At the PBEsol level, RbSmO₂ (space group R3̄m, no. 166) shows a magnetic moment of 1.25 μB/atom.